Formula	Space group	Theory	Remark	Result
Ba2Fe2O5	Pmma	r²SCAN+U	-	volume of the unit cell 265.7 Å³; number of formula units Z 2; volume per atom 14.76 Å³
Ti₄CN₃	Pm3̄m	LDA	-	conventional cell volume (Z = 1) 73.68 Å³
beta-NiZn	Pm3̄m	r2SCAN	-	unit cell volume 23.24 Å³; number of formula units Z 1; volume per atom 11.62 Å³
1T-MnO₂	-	r²SCANh	-	conventional cell volume (3 atoms) 32.94 Å³; volume per atom 10.98 Å³
hcp Sr	P63/mmc	PET-MAD-S 1.6 (machine-learned potential)	-	unit cell volume 114.3 Å³; number of atoms in the cell 2
RbY₂InS₄	P6̄m2	BEEF-vdW	-	unit cell volume (Z = 1) 218.1 Å³
LaNdRhIrO6	R3	r2SCAN	-	unit cell volume (hexagonal axes, 30 atoms) 369.3 Å³
TiNbSb	I4mm	vdW-DF-cx	-	cell volume V (Z = 2) 110.8 Å³; volume per atom 18.47 Å³
TaNiTe₂	Pmna	r2SCAN	-	cell volume V (Z = 4) 379.5 Å³; volume per atom 23.72 Å³
BaPt₄Ag	F4̄3m	HISS	-	unit-cell volume (24 atoms) 459.3 Å³
HfSiGe₂	R3m	PET-MAD-S 1.6 (machine-learned potential)	-	volume of the conventional unit cell (hexagonal axes) 297.2 Å³; number of formula units Z 3; volume per atom 24.76 Å³
Sc₃Mn₂Zn	P4/mmm	r2SCAN	doubtful	unit-cell volume 115.0 Å³; number of formula units Z 1